Within r²SCAN+rVV10, K₂AuBi (Cmcm) is found to have a Cv (T = 50 K) of 63.2 J/(mol K), a Cv (T = 100 K) of 87.2 J/(mol K), a Cv (T = 200 K) of 96.4 J/(mol K), a Cv (T = 298 K) of 98.0 J/(mol K), a Cv (T = 600 K) of 99.2 J/(mol K) and a Cv (T = 1000 K) of 99.6 J/(mol K).

Within PBEsol+DMFT, 1T-PdSe2 (P-3m1) (at 4 GPa) is found to have an electronic heat capacity coefficient of 3.102 mJ/(mol K²).

NaBC (P63/mmc) was studied in r²SCAN+rVV10, quasi-harmonic to first order, at constant pressure, with the electrons' part, if any, where its Cp(300 K) from r2SCAN equals 44.4 J/(mol K).

Ti₅ON₄ (I4/m) was studied in a learned potential, harmonic, on a structure that the potential relaxed and DFT didn't, where its edge ratio ν_high/ν_low of the lowest-lying vibrational band gap predicted by an ML potential (1 for a gapless spectrum) equals 1.26, its zero-point energy from a machine-learned potential equals 72.7 meV/atom and its vibrational entropy at 298 K from a machine-learning potential equals 155 J/(mol K).

Within DFT-r2SCAN, Ca8Ni2Zn (Cm) is found to have a ΔE_hull of 107 meV/atom, an atomization energy per atom of 2.48 eV/atom, a density of states at the Fermi level of 0.75 per eV per atom, an unenhanced Sommerfeld coefficient γ of 19.4 mJ/(mol K²) and a mass per unit volume of 2.49 g/cm3.

ordered Nb₃Te₀.₅Se₀.₅ (Pm3̄) was studied in PBEsol+DMFT, where its electronic heat capacity coefficient equals 6.472 mJ/(mol K²).

Sc₂Ir₅Si₃ (Cmc2₁) was studied in DFT-r2SCAN, where its ΔE_hull equals 61 meV/atom, its atomization energy per atom equals 6.74 eV/atom, its density of states at the Fermi level equals 0.20 per eV per atom, its unenhanced Sommerfeld coefficient γ equals 4.8 mJ/(mol K²), its mass per unit volume equals 12.66 g/cm3 and its formation energy per atom including spin-orbit coupling equals -0.953 eV/atom.

Within DFT-r2SCAN, Ni4CuSn (C2/m) is found to have a ΔE_hull of 78 meV/atom, an atomization energy per atom of 4.31 eV/atom, a density of states at the Fermi level of 0.71 per eV per atom, an unenhanced Sommerfeld coefficient γ of 10.08 mJ/(mol K²), a mass per unit volume of 9.59 g/cm3 and a formation energy per atom including spin-orbit coupling of -0.012 eV/atom.

glassy Te₅₀Sb₂₇Ge₁₇Se₆ was studied in r²SCAN+rVV10 (remark: a learned potential made the glass), where its S_vib at room temperature equals 5.81 k_B per atom and its zero-point vibrational energy (ZPVE) equals 18.9 meV/atom.

MnP-type VS (ε_[100] = -1.6%, uniaxial) was studied in PBEsol+DMFT, where its electronic heat capacity coefficient equals 7.098 mJ/(mol K²).

Within DFT-r2SCAN, LaIr₃Zn₂ (P6/mmm) is found to have a ΔE_hull of 37 meV/atom, an atomization energy per atom of 5.22 eV/atom, a density of states at the Fermi level of 0.64 per eV per atom, an unenhanced Sommerfeld coefficient γ of 9.06 mJ/(mol K²), a mass per unit volume of 13.46 g/cm3 and a formation energy per atom including spin-orbit coupling of -0.519 eV/atom.

glassy Te₆₃Ge₂₈Sb₉ was studied in r²SCAN+rVV10 (remark: a learned potential made the glass), where its S_vib at room temperature equals 5.74 k_B per atom and its zero-point vibrational energy (ZPVE) equals 19.5 meV/atom.